Computed values

We ran r2SCAN meta-GGA on rhombohedral BaCuZn2 (space group R-3m, No. 166) and found that its calculated density is 5.88 g/cc, its cohesive energy is 2.40 eV per atom and its total DOS at the Fermi energy is 0.629 per eV per atom. We ran r2SCAN meta-GGA on monoclinic Rb2NaNO4 (space group P21/m, No. 11) and found that its calculated density is 3.80 g/cc and its cohesive energy is 3.47 eV per atom. When rhombohedral Zr2SI2 (space group R-3m, No. 166) is calculated with r2SCAN+rVV10, the calculated density is 5.82 g/cc, the formation energy ΔEcp relative to the most competing phases is 66 meV/atom, the cohesive energy is 4.91 eV per atom and the total DOS at the Fermi energy is 0.35 per eV per atom. We ran r2SCAN+rVV10 on cubic Cs2KVF6 (space group Fm-3m, No. 225) and found that its calculated density is 4.33 g/cc, its formation energy ΔEcp relative to the most competing phases is -52 meV/atom and its cohesive energy is 4.55 eV per atom. Measurements on it find a density of 4.2 g/cm³ (elpasolite, powder). When cubic Co13Ge3 (space group Pm-3m, No. 221) is calculated with r2SCAN meta-GGA, the calculated density is 9.04 g/cc, the cohesive energy is 4.57 eV per atom and the total DOS at the Fermi energy is 0.68 per eV per atom. We ran r2SCAN meta-GGA on cubic LaGdPd6 (space group Fm-3m, No. 225) and found that its calculated density is 10.81 g/cc, its formation energy ΔEcp relative to the most competing phases is -1 meV/atom, its cohesive energy is 4.91 eV per atom and its total DOS at the Fermi energy is 0.24 per eV per atom. We ran r2SCAN+U on rhombohedral Mg3Ni2F12 (space group R3, No. 146) and found that its calculated density is 3.75 g/cc and its formation energy ΔEcp relative to the most competing phases is 36 meV/atom. When trigonal Ge5Te4I2 (space group P-3m1, No. 164) is calculated with vdW-DF-cx, the calculated density is 5.97 g/cc. When MgCd3O4 (space group Pm-3m) is calculated with DFT (PBEsol), the calculated density is 7.136 g/cc, the ⟨dNN⟩ is 2.313 Å, the a is 4.626 Å, the average nearest-neighbor distance around Cd (CN = 6) is 2.313 Å and the average nearest-neighbor distance around Mg (CN = 6) is 2.313 Å. We ran r2SCAN meta-GGA on tetragonal ScFeGa4Si (space group P4/mmm, No. 123) and found that its calculated density is 6.10 g/cc, its formation energy ΔEcp relative to the most competing phases is 118 meV/atom, its cohesive energy is 3.80 eV per atom and its total DOS at the Fermi energy is 0.33 per eV per atom. When monoclinic Tl2BiInS4 (space group C2/c, No. 15) is calculated with r2SCAN+rVV10, the calculated density is 7.07 g/cc, the formation energy ΔEcp relative to the most competing phases is 7 meV/atom and the cohesive energy is 3.38 eV per atom. We ran DFT (PBE) on Ba2PdO2Cl2 (space group I4/mmm) and found that its calculated density is 5.39 g/cc, its formation energy ΔEcp relative to the most competing phases is 46 meV/atom, its cohesive energy is 4.37 eV per atom and its total DOS at the Fermi energy is 0.50 per eV per atom.